First-principles data

Compound; Space group; Method; Result
Rh4Ni3V2; C2/m; r2SCAN; "resistivity times mean free path along worst axis 12.6 ×10⁻¹⁶ Ω m²; spin polarisation of current -4 %"
Ru4TmB4; I41/acd; r2SCAN; resistivity times mean free path along worst axis 24.5 ×10⁻¹⁶ Ω m²
Sn3Pt4TiLa2; P-4m2; r2SCAN; resistivity times mean free path along worst axis 151 ×10⁻¹⁶ Ω m²
Pt2RuY3; Cmmm; r2SCAN; resistivity times mean free path along worst axis 19.6 ×10⁻¹⁶ Ω m²
Bi2Pd7La; I4/mmm; r2SCAN; resistivity times mean free path along worst axis 29.6 ×10⁻¹⁶ Ω m²
CaPdZnGa; R3m; r2SCAN; resistivity times mean free path along worst axis 27.4 ×10⁻¹⁶ Ω m²
La2V2N3; C2/m; r2SCAN; resistivity times mean free path along worst axis 33.6 ×10⁻¹⁶ Ω m²
PtY3; Pnma; r2SCAN; "resistivity times mean free path along worst axis 36.1 ×10⁻¹⁶ Ω m²; spin polarisation of current -2 %"
Pt3Sc2Y; P4/mmm; r2SCAN; resistivity times mean free path along worst axis 9.71 ×10⁻¹⁶ Ω m²
InPd5Y12; Immm; r2SCAN; resistivity times mean free path along worst axis 45.5 ×10⁻¹⁶ Ω m²
Pd6Ba2SiSb; R-3m; r2SCAN; resistivity times mean free path along worst axis 33.8 ×10⁻¹⁶ Ω m²
Ga4Ta11; P2/m; r2SCAN; resistivity times mean free path along worst axis 35.5 ×10⁻¹⁶ Ω m²
In9Au2Y3; Immm; r2SCAN; resistivity times mean free path along worst axis 42.4 ×10⁻¹⁶ Ω m²
Fe15GaAl4; P4/mmm; r2SCAN; "resistivity times mean free path along worst axis 22.0 ×10⁻¹⁶ Ω m²; spin polarisation of current 24 %"
Pd3IrSr2Ge4; P-4m2; r2SCAN; resistivity times mean free path along worst axis 67.5 ×10⁻¹⁶ Ω m²
LuCoSi; Pnma; r2SCAN; resistivity times mean free path along worst axis 46.3 ×10⁻¹⁶ Ω m²